DFT results

- K4MgCdSn2 [P-6m2]: r2SCAN K 3p orbital occupancy per atom 6.0, occupied K 3p band center relative to the Fermi level -15.49 eV, Cd 4d orbital occupancy per atom 10, occupied Cd 4d band center relative to the Fermi level -8.97 eV, Sn 5s orbital occupancy per atom 1.7, occupied Sn 5s band center relative to the Fermi level -6.70 eV